Computed values

Within r2SCAN with HSE06 band edges, Li_Ca in minrecordite (CaZn(CO3)2) (remark: further charges may be stable) is found to have a free-to-bound emission linewidth at room temperature (electron capture in charge state 0) of 0.85 eV.

V_Mg in orthorhombic magnesium beryllium oxide (MgBeO2) (space group Pna2_1) was studied in r2SCAN with HSE06 band edges, where its free-to-bound emission linewidth at room temperature (electron capture in charge state -1) equals 0.83 eV.

Within HSE06 hybrid DFT, S_i in zinc-blende cadmium sulphide (remark: further charges may be stable) is found to have a free-to-bound emission linewidth at room temperature (electron capture in charge state +1) of 0.42 eV.

Zr_Si in hafnon (hafnium silicate) was studied in DD-RSH-CAM, where its FWHM at room temperature of the luminescence from hole capture by a centre of charge -1 equals 0.74 eV.